First-principles data

crystal & space group & case & method & remark & result \\
\hline
Sc3Pt2Ga9 & Immm & - & r2SCAN & - & average volume per atom 17.0 A^3/atom \\
In5AlN2As4 & P3m1 & Sn substituting for As (site 1 of 4), 1 in 12 & r2SCAN & - & a 3.995 Å; length of lattice vector c 20.04 Å; mean dopant–neighbour distance over the 4 closest atoms 2.725 Å; relative change in mean atomic volume 1.076 % \\
Li3Cr2ZrS6 & C2/m & - & r2SCAN & - & modulus of the zirconium nuclear quadrupole coupling e²Qq/h 12.5 MHz; maximum zirconium nuclear quadrupole resonance (NQR) frequency 3.74 MHz \\
TiAuZn2 & - & (110)-cut slab, thickness ≈ 9 Å, Mg substituted for the outermost Zn & vdW-DF2 & - & electron work function 4.30 eV \\
CuZn2AlSe4 & I-42m & Cu on Zn's site, in the growth that favours it most & r2SCAN with HSE06 band edges & - & E_f(q = +1, EF = E_VBM) 1.01 eV; E_f(q = 0, EF = E_VBM) 0.17 eV; E_f(q = -1, EF = E_VBM) 1.03 eV \\
Sr3B2N4 & Pm-3m & hole carriers & r2SCAN + spin-orbit coupling & - & Seebeck coefficient at 900 K and a carrier concentration of 1e+18 cm⁻³ 719 uV/K; Seebeck coefficient at 900 K and a carrier concentration of 1e+19 cm⁻³ 521 uV/K; Seebeck coefficient at 900 K and a carrier concentration of 1e+20 cm⁻³ 324 uV/K; Seebeck coefficient at 900 K and a carrier concentration of 1e+21 cm⁻³ 141 uV/K \\
RhPd2Pt & P4/mmm & - & r2SCAN & - & worst-axis resistivity scaling figure of merit ρ0 × λ 5.85 ×10⁻¹⁶ Ω m²; current spin polarisation P -6 % \\
Ag2PuI6 & R3 & - & r2SCAN+rVV10 & - & average volume per atom 35.9 A^3/atom \\
C11H10O3 & P21 & - & r2SCAN+rVV10 shifted to the HSE06 gap & - & b-axis refractive index at 589 nm 1.57; refractive index at 589 nm in a direction 27° from the a axis 1.87; refractive index (589 nm, 18° from c) 2.59 \\
InGa4PAs4 & R3m & - & HSE06 & - & formation energy -0.42 eV per atom \\
Cu2ZnSnTe2Se2 & C2 & at 300 kelvin & r2SCAN+rVV10 & - & grain-interior phonon thermal conductivity parallel to a at 100 nm grain size 3.0 W/m-K; grain-interior phonon thermal conductivity parallel to b at 100 nm grain size 3.5 W/m-K; single-grain lattice thermal conductivity κl (c axis, 100 nm grain) 3.5 W/m-K \\
Mn3Ir & P4/mmm & - & r2SCAN & - & net magnetic moment μ 0.93 μB/atom \\
corundum-type V2O3 & - & Sb replacing vanadium, on 1 of 16 sublattice sites & GAM & doubtful: it includes the strain energy of another functional's geometry & energy of substitution 3.35 eV \\
La2Ni4ZnSi3 & P-4m2 & - & r2SCAN & - & bulk modulus K 125 GPa \\
A15 Ta3Au & Pm-3n & Ti substituting for Au, 1 in 8 & PBEsol & - & electronic DOS in a window of about ±0.4 eV centered on the Fermi energy 1.025 states/eV per atom \\
Ca2BiSbO6 & R-3 & W replacing Sb, on 1 of 4 sublattice sites & vdW-DF-cx & doubtful: it includes the strain energy of another functional's geometry & energy of substitution -2.78 eV \\
AgTiO(PO4) & Pna21 & - & HSE06 & - & calculated electronic band gap 4.15 eV \\
Cd3ZnS4 & P-43m & S self-interstitial, under the most favorable growth conditions for the defect & r2SCAN with HSE06 band edges & - & defect formation energy with EF halfway between the VBM and CBM 1.57 eV \\
half-Heusler TbNiSb & F-43m & (110) slab, top layer TbNiSb, then TbNiSb, from the bulk band edges & HSE06 & 4f levels left out & surface IP 3.71 eV \\
Sr3Hf2TiO9 & P-3m1 & - & r2SCAN & - & electric field gradient Vzz at Hf -1.22 ×10²¹ V/m²; η of the EFG at Hf 0.00; modulus of the hafnium nuclear quadrupole coupling e²Qq/h 99.7 MHz; maximum hafnium nuclear quadrupole resonance (NQR) frequency 21.4 MHz; electric field gradient Vzz at Ti 0.31 ×10²¹ V/m²; η of the EFG at Ti 0.00 \\
Ti2TaV2B6 & Cmmm & - & r2SCAN & - & shear modulus μ 232 GPa; modulus of elasticity 540 GPa; Poisson's ratio 0.16; mass density 7.01 g cm⁻³; hydrostatic bulk modulus 266 GPa; universal anisotropic index 0.11 \\
TiFe & Pm-3m & dilute-limit Na incorporation & r2SCAN & - & E_sol(Na_Ti) 3.83 eV; E_sol(Na_Ti) at the solubility limit 3.83 eV; ΔV per Na-for-Ti substitution 2.0 Å3; Na–vacancy binding energy for Na on the Ti site 0.09 eV \\
Ca2MgN6C6O6 & R-3 & - & HSE06+BSE & - & binding energy Eb of the lowest-energy direct exciton 1.522 eV; first bright exciton energy EX 4.434 eV; n_BSE(589 nm) 1.969 \\
C16H15ClN2OS & P-1 & - & r2SCAN+rVV10 & - & energy above the hull (EAH) 205 meV per atom; energy of cohesion 4.97 eV per atom; mass density 1.41 g cm⁻³ \\
Nb6C5 (11-1)/BaPdS2 (110) & - & - & r2SCAN+rVV10 & - & shortest nearest-neighbor distance across the interface 2.47 Å; dipole potential step across the interface 0.673 eV \\
Sr4BiTe2Br & I4/mmm & - & PBEsol+D3 & - & frequency of the lowest Γ-point optical mode (negative values denote imaginary frequencies) 41.02 cm^-1 \\
SrP3 & C2/m & P = 3 GPa & LDA & - & reflectance R at λ = 589 nm 39.62 %; RI at 589 nm 4.090; optical extinction coefficient at a wavelength of 589 nm 1.089; RI at 193 nm 1.678; optical extinction coefficient at a wavelength of 193 nm 2.430 \\
SiO2/Y2O3-doped HfO2 glass (11 mol% SiO2 and 10.5 mol% Y2O3) & - & - & r2SCAN+rVV10 & a learned potential made the glass & ρ 8.045 g cm⁻³; modulus of elasticity 136.529 GPa; mean number of nearest neighbours around a cation 6.205; avg. bond length 2.119 Å; formation energy relative to the pure elements -3.684 eV per atom \\
Pt5Cu2Au & Pbam & - & r2SCAN & - & L* 87; colour parameter a* -1; b* value 3; chroma in the CIE L*a*b* colour space 3 \\
PdPt2Cu & P4/mmm & - & r2SCAN & - & formation energy -0.09 eV per atom \\
Ca3SiO & Imma & -2% biaxial strain in the (001) plane & PBEsol & without LO-TO splitting & highest optical phonon frequency at Γ 423 cm^-1 \\
Ta5AgIn4 & P4/mmm & - & HSE06 & doubtful: it includes the strain energy of another functional's geometry & formation energy 0.19 eV per atom \\